Simulation summary

Compound; Symmetry; Method; Result
TiHfCN; P4/mmm, tetragonal; PBE; "conventional cell volume 44.34 Å³; number of atoms in the cell 4; volume per atom 11.08 Å³"
Cr2CuN; Pmmn, orthorhombic; PET-OMat-S (machine-learned potential); "conventional cell volume 82.32 Å³; number of formula units Z 2; volume per atom 10.29 Å³"
CaSO4; P6422, hexagonal; PBE; conventional cell volume (18 atoms) 274.7 Å³
Cs3InF6; Fm-3m, cubic; r²SCAN; "conventional cell volume 921.1 Å³; number of formula units Z 4"
KSn(SO4)F; P-1, triclinic; HSE06; "conventional cell volume 280.6 Å³; number of formula units Z 2; volume per atom 17.54 Å³"
CoF4; C2/c; r²SCAN+U; conventional cell volume (Z = 8) 460.4 Å³
YMgFe; C2/m, monoclinic; r²SCAN; conventional cell volume (Z = 4) 268.4 Å³
MgZrRuCu; P4mm, tetragonal; PET-OMat-S (machine-learned potential); "conventional cell volume 67.12 Å³; number of formula units Z 1"